DFT results

formula  space group  method  remark  result
Al4P2AsSb  R3m  GFN1-xTB (tight binding)  -  volume of the unit cell (hexagonal axes) 532.2 Å³; number of formula units Z 3
Rb2AuBr  R3m  PBEsol  -  volume of the unit cell (hexagonal axes, 12 atoms) 483.6 Å³; volume per atom 40.30 Å³
CuAu3Ga2Al2Te8  P2/m  r2SCAN  -  volume of the unit cell 488.3 Å³; number of atoms in the cell 16
Si2Te  Cmcm  r2SCAN+rVV10  -  volume of the unit cell 310.4 Å³; number of formula units Z 4
Ca2AuAs  Fm-3m  HSE06  -  volume of the unit cell 382.5 Å³; number of atoms in the cell 16
Mo6N  P-31m  SCAN  -  volume of the unit cell 99.68 Å³; number of atoms in the cell 7
TaMo2  P-3m1  PBEsol  -  volume of the unit cell 47.96 Å³; number of atoms in the cell 3
ordered Cd0.75Zn0.25S  P-4m2  r2SCAN  -  volume of the unit cell 190.5 Å³; number of atoms in the cell 8
Cu3Zn  R-3m  LDA  -  volume of the unit cell (hexagonal axes) 137.4 Å³; number of formula units Z 3
AlTaO4  C2/c  HSE03  doubtful  volume of the unit cell (Z = 4) 228.4 Å³
NiAlP  F-43m  PET-OMat-S (machine-learned potential)  -  volume of the unit cell 163.2 Å³; number of atoms in the cell 12; volume per atom 13.60 Å³
InGaNSb  R3m  PBEsol  -  volume of the unit cell (hexagonal axes) 257.4 Å³; number of atoms in the cell 12
AgBeGaTe3  Cm  r2SCAN+rVV10  -  volume of the unit cell 656.2 Å³; number of atoms in the cell 24; volume per atom 27.34 Å³
Mo2SiGe  Cmmm  PBEsol  -  volume of the unit cell 117.4 Å³; number of formula units Z 2
Ti2SnGeO8  Immm  r2SCAN  -  volume of the unit cell (24 atoms) 253.5 Å³; volume per atom 10.56 Å³
CoPd  Pm-3m  PBE  -  volume of the unit cell (2 atoms) 27.08 Å³
LiMgPtAs  F-43m  HSE06  -  volume of the unit cell 242.3 Å³; number of formula units Z 4
SrPdP  I41md  HSE06  -  volume of the unit cell (Z = 4) 259.3 Å³
Sr5Mn4CO13  Pm  PBE+U  -  volume of the unit cell (23 atoms) 306.4 Å³
B2SO6  I4/m  r2SCAN+rVV10  -  volume of the unit cell (36 atoms) 401.0 Å³
Zn3(PO4)2  Cmce  r2SCAN  -  volume of the unit cell (52 atoms) 582.9 Å³
RbNbS2  R3m  r2SCAN+rVV10  -  volume of the unit cell (hexagonal axes, Z = 3) 250.8 Å³
Pt2Si  Fm-3m  PET-OMat-S (machine-learned potential)  -  volume of the unit cell 188.4 Å³; number of atoms in the cell 12
TlGa3Ge4Te4  Cm  PBE+D3(BJ)  -  volume of the unit cell (Z = 2) 685.9 Å³; volume per atom 28.58 Å³
MoSi2O5(PO4)  Ccc2  r2SCAN+U  -  volume of the unit cell 1347 Å³; number of formula units Z 8; volume per atom 12.95 Å³
ZrVMo2N4  P-1  PET-OMAD-S (machine-learned potential)  -  volume of the unit cell 160.5 Å³; number of formula units Z 2; volume per atom 10.03 Å³
HfTiSiGe  Pmmm  PBE  -  volume of the unit cell (4 atoms) 67.69 Å³
In2Al4P3Sb3  P-4m2  r2SCAN  -  volume of the unit cell (12 atoms) 316.5 Å³
Pd3CdPbS2  R-3m  r2SCAN  -  volume of the unit cell (hexagonal axes) 416.4 Å³; number of atoms in the cell 21
NiCu2Al  P4/mmm  LDA  -  volume of the unit cell (4 atoms) 44.55 Å³
CdO  I4/m  CAM-B3LYP  -  volume of the unit cell (16 atoms) 308.4 Å³; volume per atom 19.28 Å³
FeB2  P6/mmm  PET-OMat-S (machine-learned potential)  -  volume of the unit cell (Z = 1) 21.85 Å³